Computed values

We ran r2SCAN on TiSiC₂ in P6₃mc and found that its formation enthalpy is -0.26 eV per atom.
We ran r2SCAN on Sn₂ZnV₂ in P3m1 and found that its formation enthalpy is -0.07 eV per atom.